Calculated properties

BaPt2In3 (C2/m) / r2SCAN / distance to the convex hull: 47 meV/atom / cohesive energy per atom: 4.15 eV atom⁻¹ / density of states at the Fermi energy: 0.39 per eV per atom / unrenormalized Sommerfeld coefficient γ_0: 5.46 mJ/(mol K²) / density: 10.04 g/cm^3 / SOC-corrected formation energy: -0.696 eV atom⁻¹
CuGd2KSe4 (Cmcm) / r²SCAN+rVV10 / Cv (T = 50 K): 82.4 J/(mol K) / Cv (T = 100 K): 150.4 J/(mol K) / Cv (T = 200 K): 184.8 J/(mol K) / Cv (T = 298 K): 192.8 J/(mol K) / Cv (T = 600 K): 197.6 J/(mol K) / Cv (T = 1000 K): 199.2 J/(mol K)